Simulation summary

orthorhombic Re₂P (Pnma, #62); r²SCAN+rVV10; volume of the unit cell (12 atoms) 162.6 Å³; volume per atom 13.55 Å³
monoclinic IrRu₂MoO₈ (Pm, #6); r²SCAN; unit-cell volume (12 atoms) 128.9 Å³
cubic Zn₃Ta (Pm-3m, #221); MACE-MPA-0 (machine-learned potential); volume of the unit cell 60.88 Å³; number of atoms in the cell 4
rhombohedral K₇As₃ (R-3m, #166); HSE; volume of the unit cell (hexagonal axes, 60 atoms) 2129 Å³
orthorhombic Ga₆Co₅Mn (Cmmm, #65); GGA-PBEsol; unit cell volume (24 atoms) 278.5 Å³
SiGe3N4O2 (P1); r²SCAN; unit-cell volume 133.1 Å³; number of formula units Z 1
trigonal In₄TeSe₂S (P3m1, #156); PET-OMat-S+D3(BJ) (machine-learned potential); unit cell volume 476.5 Å³; number of atoms in the cell 16
trigonal Nb₄S₃Se₅ (P3m1, #156); rev-vdW-DF2; volume of the conventional unit cell 255.3 Å³; number of formula units Z 1